Computed values

Ti13S24 (P-1) | r2SCAN meta-GGA (remark: metallic, and in good metals electrons carry most of the heat) | bulk-to-shear modulus ratio: 1.30 | longitudinal wave speed c_L: 5.38 km/s | transverse speed of sound: 3.31 km/s | average sound speed v_avg: 3.66 km/s | θ_Debye: 406 K | κ_min: 0.93 W/m-K